DFT results

Al2Ga2Ce (space group I4/mmm, No. 139); r²SCAN; Ce magnetic moment 1.04 μB [experiment: ordered moment 1.18 μB (ThCr2Si2 type, for Ce, neutron diffraction)]
NiTlRbCl6 (space group P312, No. 149); r2SCAN+U+rVV10; Ni magnetic moment 1.69 μB; Cl magnetic moment 0.04 μB
Ir3Ni (space group I4/mmm, No. 139); r²SCAN; Ni magnetic moment 0.73 μB
MoCaF6 (space group R-3, No. 148); r2SCAN+U; Mo magnetic moment 1.13 μB